With DFT (r2SCAN), we obtain for Nb21S8 [I4/m, no. 87] an energy above the convex hull of 7 meV/atom, a cohesive energy (E_coh) of 6.14 eV per atom, an electronic DOS g(EF) of 0.57 per eV per atom, an unrenormalized Sommerfeld coefficient γ0 of 38.9 mJ/(mol K²) and a calculated density of 7.67 g/cm³. Calculations on La3RuIn [P-1, no. 2] with DFT (r2SCAN) yield an energy above the convex hull of 62 meV/atom, a cohesive energy (E_coh) of 4.54 eV per atom, an electronic DOS g(EF) of 0.78 per eV per atom, an unrenormalized Sommerfeld coefficient γ0 of 9.25 mJ/(mol K²) and a calculated density of 7.15 g/cm³. Calculations on ZrAsH [P-6m2, no. 187] with DFT (r2SCAN) yield an energy above the convex hull of 0.0 meV/atom, a cohesive energy (E_coh) of 4.70 eV per atom, an electronic DOS g(EF) of 0.003 per eV per atom, an unrenormalized Sommerfeld coefficient γ0 of 0.018 mJ/(mol K²) and a calculated density of 6.65 g/cm³. With r2SCAN+rVV10, we obtain for MnGeSe3 [R-3, no. 148] an energy above the convex hull of 50 meV/atom, a cohesive energy (E_coh) of 3.63 eV per atom, an electronic DOS g(EF) of 0.41 per eV per atom, an unrenormalized Sommerfeld coefficient γ0 of 4.75 mJ/(mol K²) and a calculated density of 5.32 g/cm³. With r2SCAN+rVV10, we obtain for Ba7Se5S [Cmcm] an energy above the convex hull of 83 meV/atom, a cohesive energy (E_coh) of 4.61 eV per atom, an electronic DOS g(EF) of 0.28 per eV per atom, an unrenormalized Sommerfeld coefficient γ0 of 8.6 mJ/(mol K²) and a calculated density of 4.82 g/cm³. With r2SCAN+rVV10, we obtain for In2SnS [I-42d, no. 122] an energy above the convex hull of 80 meV/atom, a cohesive energy (E_coh) of 3.24 eV per atom, an electronic DOS g(EF) of 0.003 per eV per atom, an unrenormalized Sommerfeld coefficient γ0 of 0.024 mJ/(mol K²), a calculated density of 5.17 g/cm³ and a formation energy E_f calculated with spin–orbit coupling (SOC) of -0.286 eV per atom. With r2SCAN+rVV10, we obtain for ordered SnTe0.5S0.5 [R-3m, no. 166] an energy above the convex hull of 70 meV/atom, a cohesive energy (E_coh) of 3.46 eV per atom, an electronic DOS g(EF) of 0.008 per eV per atom, an unrenormalized Sommerfeld coefficient γ0 of 0.036 mJ/(mol K²), a calculated density of 5.95 g/cm³ and a formation energy E_f calculated with spin–orbit coupling (SOC) of -0.320 eV per atom. With DFT (r2SCAN), we obtain for Ir3Zn [C2/m] an energy above the convex hull of 34 meV/atom, a cohesive energy (E_coh) of 5.80 eV per atom, an electronic DOS g(EF) of 0.69 per eV per atom, an unrenormalized Sommerfeld coefficient γ0 of 6.48 mJ/(mol K²), a calculated density of 18.98 g/cm³ and a formation energy E_f calculated with spin–orbit coupling (SOC) of -0.087 eV per atom. Calculations on La4RhAgAu2 [R-3m, no. 166] with DFT (r2SCAN) yield an energy above the convex hull of 66 meV/atom, a cohesive energy (E_coh) of 4.53 eV per atom, an electronic DOS g(EF) of 0.89 per eV per atom, an unrenormalized Sommerfeld coefficient γ0 of 16.72 mJ/(mol K²), a calculated density of 9.27 g/cm³ and a formation energy E_f calculated with spin–orbit coupling (SOC) of -0.678 eV per atom. Calculations on V2GaGe2 [Cmce, no. 64] with DFT (r2SCAN) yield an energy above the convex hull of 65 meV/atom, a cohesive energy (E_coh) of 4.22 eV per atom, an electronic DOS g(EF) of 0.53 per eV per atom, an unrenormalized Sommerfeld coefficient γ0 of 6.25 mJ/(mol K²) and a calculated density of 7.02 g/cm³. With DFT (r2SCAN), we obtain for CaAg6Ga6 [Immm, no. 71] an energy above the convex hull of 80 meV/atom, a cohesive energy (E_coh) of 2.89 eV per atom, an electronic DOS g(EF) of 0.30 per eV per atom, an unrenormalized Sommerfeld coefficient γ0 of 9.1 mJ/(mol K²) and a calculated density of 7.93 g/cm³. With DFT (r2SCAN), we obtain for TiMnPt2 [Pmmm, no. 47] an energy above the convex hull of 14 meV/atom, a cohesive energy (E_coh) of 5.69 eV per atom, an electronic DOS g(EF) of 0.65 per eV per atom, an unrenormalized Sommerfeld coefficient γ0 of 6.08 mJ/(mol K²), a calculated density of 13.69 g/cm³ and a formation energy E_f calculated with spin–orbit coupling (SOC) of -0.854 eV per atom. With DFT (r2SCAN), we obtain for La2Al [Pnma, no. 62] an energy above the convex hull of 16 meV/atom, a cohesive energy (E_coh) of 4.13 eV per atom, an electronic DOS g(EF) of 0.76 per eV per atom, an unrenormalized Sommerfeld coefficient γ0 of 5.34 mJ/(mol K²) and a calculated density of 5.48 g/cm³. Calculations on Ca3Ni2Cu2Sb4 [P-3m1, no. 164] with DFT (r2SCAN) yield an energy above the convex hull of 68 meV/atom, a cohesive energy (E_coh) of 3.66 eV per atom, an electronic DOS g(EF) of 0.47 per eV per atom, an unrenormalized Sommerfeld coefficient γ0 of 12.1 mJ/(mol K²), a calculated density of 5.64 g/cm³ and a formation energy E_f calculated with spin–orbit coupling (SOC) of -0.612 eV per atom. Calculations on Ca4PtBiO [I4mm, no. 107] with r2SCAN+rVV10 yield an energy above the convex hull of 106 meV/atom, a cohesive energy (E_coh) of 4.46 eV per atom, an electronic DOS g(EF) of 0.39 per eV per atom, an unrenormalized Sommerfeld coefficient γ0 of 6.44 mJ/(mol K²), a calculated density of 5.69 g/cm³ and a formation energy E_f calculated with spin–orbit coupling (SOC) of -1.525 eV per atom. Calculations on Cs2BaZnBi2 [Pmc21, no. 26] with r2SCAN+rVV10 yield an energy above the convex hull of 49 meV/atom, a cohesive energy (E_coh) of 2.41 eV per atom, an electronic DOS g(EF) of 0.02 per eV per atom, an unrenormalized Sommerfeld coefficient γ0 of 0.30 mJ/(mol K²), a calculated density of 5.93 g/cm³ and a formation energy E_f calculated with spin–orbit coupling (SOC) of -0.638 eV per atom.